First-principles data

| Crystal | Symmetry | measured | Method | r²SCAN bandgap including SOC [eV] |
|---|---|---|---|---|
| LiAgI2 | P3m1 | - | r²SCAN + spin-orbit coupling | 2.50 |
| beta-Zn<sub>2</sub>SeO<sub>3</sub>Cl<sub>2</sub> | - | - | r²SCAN + spin-orbit coupling | 4.61 |
| MoZnPoO<sub>6</sub> | P2<sub>1</sub>2<sub>1</sub>2 | - | r²SCAN + spin-orbit coupling | 2.95 |
| C<sub>8</sub>H<sub>18</sub>Cl<sub>2</sub>Cu<sub>2</sub>S<sub>2</sub> | P2<sub>1</sub>/c | - | r²SCAN + spin-orbit coupling | 3.45 |
| ZrK<sub>2</sub>I<sub>2</sub>Br<sub>4</sub> | C2/m | - | r²SCAN + spin-orbit coupling | 2.43 |
| MgTe | Cmcm | MgTe (zincblende, F-43m): band gap = 3.4 eV (direct, low temperature) | r²SCAN + spin-orbit coupling | 2.85 |
| C<sub>6</sub>H<sub>6</sub>O<sub>6</sub>U | Pnnm | - | r²SCAN + spin-orbit coupling | 2.41 |
| C<sub>36</sub>H<sub>26</sub>Cl<sub>2</sub>N<sub>2</sub>O<sub>8</sub> | P-1 | - | r²SCAN + spin-orbit coupling | 2.18 |
| C<sub>18</sub>H<sub>20</sub>O | P-1 | - | r²SCAN + spin-orbit coupling | 3.07 |
| PaCuPb<sub>2</sub>S<sub>5</sub> | Cmc2<sub>1</sub> | - | r²SCAN + spin-orbit coupling | 0.69 |
| C<sub>17</sub>H<sub>15</sub>N<sub>7</sub>O | P-1 | - | r²SCAN + spin-orbit coupling | 2.87 |
| C<sub>10</sub>H<sub>16</sub>AgF<sub>6</sub>N<sub>4</sub>P | C2/c | - | r²SCAN + spin-orbit coupling | 2.67 |